Simulation summary

We ran r2SCAN on hexagonal YGa2 (No. 191) and found that its highest phonon frequency ω_max is 282 cm⁻¹, its mean vibrational frequency is 148 cm⁻¹, its Debye temperature ΘD based on the mean phonon frequency ⟨ω⟩ is 284 K, its maximum phonon gap width Δω_max is 0 cm⁻¹, its vibrational zero-point energy is 27.5 meV per atom and its specific heat cv at 298 K is 0.312 kJ/(kg K).
When rhombohedral KCeSeS (No. 160) is calculated with r2SCAN+rVV10, the mean K Bader volume is 22.2 Å3, the mean Ce Bader volume is 20.9 Å3, the mean Se Bader volume is 39.0 Å3 and the mean S Bader volume is 36.4 Å3.